Computed values

Within DFT (r2SCAN), Ni4LaAs3 (space group P4/mmm) is found to have a mean atoms-in-molecules (AIM) basin volume for La of 21.2 Å³, a mean atoms-in-molecules (AIM) basin volume for Ni of 12.5 Å³ and a mean atoms-in-molecules (AIM) basin volume for As of 18.8 Å³.